r²SCAN gives Ba2Sr2In2N (I41/amd, tetragonal) an electric field gradient (EFG) Vzz at barium nuclei of -8.71 ×10²¹ V/m², an electric field gradient asymmetry η at the barium nucleus of 0.88, a magnitude of the Ba quadrupole coupling constant of 49.7 MHz, a max. NQR freq. (Ba) of 27.9 MHz, an electric field gradient (EFG) Vzz at strontium nuclei of -16.9 ×10²¹ V/m² and an electric field gradient asymmetry η at the strontium nucleus of 0.13.
r²SCAN predicts that Sr2Pt2Pd2P3 (I-4m2, tetragonal) has an average volume per atom of 18.9 Å³ per atom.
optPBE-vdW predicts that high-temperature hexagonal BaAl2O4 (+2.4% (0001) biaxial strain, out-of-plane dimension fixed) (remark: doubtful) has a harmonic average of the effective mass of holes over crystal directions of 2.866 m₀.
phonons alone in r²SCAN, at 300 K gives Ni5SbTe2 (I4/mmm, tetragonal) a mean free path of conduction electrons at 300 K with the r2SCAN meta-GGA of 5.3 nm.
r²SCAN with HSE06 band edges gives the Y self-interstitial (Y_{i}) in M-type YTaO4 a (3+/2+) triple donor level above the valence band of 3.71 eV, a (3+/2+) triple donor level below the conduction band of 2.01 eV and a (2+/+) double donor level below the conduction band of 1.59 eV.
PBEsol+DMFT predicts that Ti2TaVN2 (P4mm) (-1% biaxial strain in the (100) plane) has a maximum PM-phase persistent d-shell moment of 0.214 Bohr magnetons, a largest instantaneous d-shell magnetic moment of 1.824 Bohr magnetons and a quasiparticle mass enhancement of 1.206.
r²SCAN gives ScHf5Zr2 (Fmm2, orthorhombic) a resistivity–mean free path product along the worst axis of 19.6 ×10⁻¹⁶ Ω m².
HSE predicts that SrSn3Te4 (P4/mmm, tetragonal) has a calculated minimum direct energy gap of 0.53 eV.
PET-OMat-S (machine-learned potential) gives Na2LiInI4 (I4/mmm, tetragonal) (remark: without LO-TO splitting) a top zone-centre optical mode of 247 cm-1.
r²SCAN gives SrCuMnS3 (P21/m, monoclinic) a calculated density of 4.35 g/cm³.
r²SCAN with HSE06 band edges gives interstitial O in Sr3MgPtO6 (R-3c) (in the growth that favours it most) (remark: further charges may be stable) a defect formation energy at the valence band maximum (q = +2) of 3.01 eV, a defect formation energy at the valence band maximum (q = 0) of 2.39 eV, a defect formation energy at the valence band maximum (q = -1) of 4.54 eV and a defect formation energy at the valence band maximum (q = -2) of 7.07 eV.
r²SCAN+rVV10 predicts that Mo2VSnSe8 (P3m1) has a magnetic moment of 0.10 μB/atom.
r²SCAN+U+rVV10 shifted to the HSE06 gap predicts that CsHgVBr6 (C2) has a calculated onset energy in excess of the band gap Eg of 0.19 eV, an absorption threshold for vertical transitions at α = 10 μm⁻¹ of 4.39 eV, a coefficient of direct absorption for 589 nm light of 0.00 per μm and a limiting efficiency of a 0.5-micrometre-thick solar cell based on the direct absorption spectrum of 8.0 %.
r²SCAN+rVV10 gives BaO6Cl2 (Fdd2, orthorhombic) (remark: doubtful: it includes the strain energy of another functional's geometry) an enthalpy of formation of -0.93 eV per atom. As measured, BaO6Cl2 (phase not stated) has a formation enthalpy of -176.6 kcal/mol, or -0.8509 eV/atom (291 K).
SCAN+rVV10 predicts that the neutral S vacancy (V_{S}) in Yb2CdS4 (I41/amd, tetragonal) (supercell size: 28 atoms) has a DOS near EF (about ±0.4 eV) of 0.250 states/eV per atom.
r²SCAN predicts that KAuO2 (Pmmm, orthorhombic) has an a-axis hole effective mass of 1.1 m₀, a hole effective mass along [010] of 2.5 m₀ and a hole effective mass along [001] of 3.7 m₀.
r²SCAN predicts that LiTl3Zr2S6 (C2/m, monoclinic) has an average Bader charge of Li of 0.91 e, an average Bader charge of Tl of 0.63 e, an average Bader charge of Zr of 2.20 e and an average Bader charge of S of -1.20 e.
r²SCAN gives SrRhZnSi2 (I-4m2, tetragonal) an electric field gradient (EFG) Vzz at strontium nuclei of -0.26 ×10²¹ V/m², an electric field gradient asymmetry η at the strontium nucleus of 0.00, a magnitude of the Sr quadrupole coupling constant of 1.90 MHz, a max. NQR freq. (Sr) of 0.317 MHz, an electric field gradient (EFG) Vzz at rhodium nuclei of -1.44 ×10²¹ V/m² and an electric field gradient asymmetry η at the rhodium nucleus of 0.00.
r²SCAN+rVV10 gives C24H18BrCo2KO8 (P-1, triclinic) a bulk modulus of 18 GPa.
r²SCAN gives Ba5IrIn (C2/c, monoclinic) a magnetic moment of 0.00 μB/atom.
r²SCAN+U and HSE06 gives CaMnSiO4(OH) (P212121, orthorhombic) an elastic tensor component C44 of 61.1 GPa, an elastic tensor component C55 of 72.7 GPa and an elastic tensor component C66 of 50.4 GPa.
r²SCAN+rVV10 shifted to the HSE06 gap gives LaAuSnTe3 (P21/m, monoclinic) a calculated onset energy in excess of the band gap Eg of 0.46 eV, an absorption threshold for vertical transitions at α = 10 μm⁻¹ of 1.92 eV, a coefficient of direct absorption for 589 nm light of 19 per μm and a limiting efficiency of a 0.5-micrometre-thick solar cell based on the direct absorption spectrum of 18.4 %.
GW (G₀W₀@r²SCAN+U) gives Y5Ir2O12 (C2/m, monoclinic) a VBM quasiparticle weight Z of 0.70 and a quasiparticle renormalization factor Z at the CBM of 0.71.
r²SCAN predicts that Mo3AuN (Pm-3m) has an average Bader charge of Mo of 0.92 e, an average Bader charge of Au of -1.13 e and an average Bader charge of N of -1.64 e.
r²SCAN gives Zr2Pt2GaBi (I-42d, tetragonal) (ε_biax = +1% in the (110) plane) a harmonic average of the effective mass of holes over crystal directions of 0.424 m₀, an E(ε) − E(0) of 2.997 meV/atom and a mean in-plane stress (negative in compression) of 2.204 GPa.
r²SCAN gives the neutral Al vacancy (V_{Al}) in MgAl2O4 spinel (under aluminum-rich conditions) an energy of formation of 13.25 eV.
DD-RSH-CAM gives the H interstitial (H_{i}) in Na4AgF5 (Immm, orthorhombic) a (+/-) transition level above the valence band of 5.24 eV and a (+/-) transition level below the conduction band of 2.45 eV.
r²SCAN+rVV10 gives Tl2TbBiSe4 (P2/m, monoclinic) a Tl 6s orbital occupancy per atom of 1.9, a normalized first moment of the occupied Tl 6s projected density of states about the VBM of -4.87 eV, a Tl 6p orbital occupancy per atom of 1.0, a Tb 5d orbital occupancy per atom of 1.8, a Bi 6s orbital occupancy per atom of 2.0 and a normalized first moment of the occupied Bi 6s projected density of states about the VBM of -10.63 eV.
HSE predicts that K2CrCl4 (I4/mmm, tetragonal) has a size of the largest magnetic moment inside any chromium atomic sphere of 3.48 Bohr magnetons.
HSE gives the (101) facet of sillimanite-type LiZn(SO4)F (outermost layer O (out of S2O2), subsurface SF (out of SOF) and O, from the bulk band edges) a surface electron affinity (EA) of 2.99 eV.
r²SCAN+rVV10 gives Cu2(NO3)4·5H2O (C2/c, monoclinic) a formation energy relative to the convex hull of 0.0 meV/atom, an atomisation energy per atom of 3.75 eV per atom and a calculated density of 2.57 g/cm³. As measured, Cu(NO3)2(H2O)2.5 (alloy, C2/c) has a density of 2.38 g/cm³ (single crystal, X-ray density, X-ray diffraction).
r²SCAN+rVV10 gives CdSn2F6·6H2O (P-1) a Cd 4d orbital occupancy per atom of 10, a normalized first moment of the occupied Cd 4d projected density of states about the VBM of -6.22 eV, a Sn 5s orbital occupancy per atom of 1.7, a normalized first moment of the occupied Sn 5s projected density of states about the VBM of -2.73 eV, a Sn 5p orbital occupancy per atom of 0.9 and a normalized first moment of the occupied Sn 5p projected density of states about the VBM of -2.77 eV.